{"formula": "scandium manganese germanide (ScMnGe)", "sg": "#62", "xc": "r²SCAN", "remark": "not the ground state", "cell volume [Å³]": 211.3, "number of atoms in the cell": 12, "volume per atom [Å³]": 17.61}
{"formula": "silver aluminum sulfide (AgAlS₂)", "sg": "#156", "xc": "PET-MAD-S 1.6 (machine-learned potential)", "conventional cell volume (Z = 1) [Å³]": 73.57}
{"formula": "As₄CdGeIn₂", "sg": "#121", "xc": "HSE", "volume of the conventional unit cell (Z = 2) [Å³]": 429.7, "volume per atom [Å³]": 26.86}
{"formula": "lithium platinum telluride (Li₆PtTe₂)", "sg": "#225", "xc": "GGA-PBE", "unit-cell volume [Å³]": 716.4, "number of formula units Z": 4}
{"formula": "Ca-Zn-Al compound Ca₄Zn₂Al", "sg": "#166", "xc": "r²SCAN", "volume of the unit cell (hexagonal axes) [Å³]": 587.6, "number of atoms in the cell": 21, "volume per atom [Å³]": 27.98}
{"formula": "C22H17N", "sg": "C2", "xc": "r2SCAN+D3(BJ)-ATM", "cell volume V [Å³]": 754.8, "number of formula units Z": 2}
{"formula": "tungsten osmium nitride (W₂OsN)", "sg": "#187", "xc": "r²SCAN", "cell volume (4 atoms) [Å³]": 50.24}
{"formula": "LaEu2Pd4As4", "sg": "Pmmm", "xc": "r²SCAN", "cell volume [Å³]": 230.7, "number of formula units Z": 1, "volume per atom [Å³]": 20.97}
{"formula": "Rb3NaLiI5", "sg": "Imm2", "xc": "PET-OMat-S (machine-learned potential)", "unit cell volume (20 atoms) [Å³]": 837.7}
{"formula": "Ni-Pd-Sn compound Ni₂PdSn", "sg": "#225", "xc": "MACE-MPA-0 (machine-learned potential)", "unit-cell volume (Z = 4) [Å³]": 225.7}
{"formula": "titanium rhodium gallium boride (Ti₂Rh₅GaB₂)", "sg": "#127", "xc": "r²SCAN", "cell volume V (20 atoms) [Å³]": 251.2}
{"formula": "lead titanium tin oxide (Pb₂TiSnO₆)", "sg": "#123", "xc": "GGA-PBE", "volume of the conventional unit cell (10 atoms) [Å³]": 132.8}
{"formula": "copper iron chromium oxide (Cu₅Fe₂Cr₃O₁₀)", "sg": "#12", "xc": "r2SCAN+U", "volume of the conventional unit cell (40 atoms) [Å³]": 444.4}
{"formula": "zinc molybdenum oxide (ZnMoO₄)", "sg": "#227", "xc": "r²SCAN", "conventional cell volume [Å³]": 628.8, "number of formula units Z": 8}
{"formula": "rock-salt InN", "sg": "#225", "xc": "LDA", "unit cell volume (Z = 4) [Å³]": 98.14, "volume per atom [Å³]": 12.27}
{"formula": "LaHfSbO6", "sg": "P312", "xc": "r2SCAN+D3(BJ)-ATM", "unit cell volume (9 atoms) [Å³]": 129.0, "volume per atom [Å³]": 14.33}